Computed values

Ru4Ir3RhCo2 [C2] was studied in optB88-vdW+SOC (remark: another spin order may be lower), where its magnetic moment per formula unit equals 0.75 μB.